DFT results

DFT-r2SCAN run on Ba5AuZn4 [P4/mmm, no. 123] finished: states at Fermi level with spin-orbit coupling = 0.85 per eV per atom
r2SCAN+rVV10 run on amorphous (Hf0.51Ti0.49)O2 (remark: a learned potential made the glass; this method failed its lab check; its conductivities tend to be low) finished: Allen-Feldman thermal conductivity at 300 K = 0.910 W/(m K), thermal diffusivity at 300 K = 0.348 mm²/s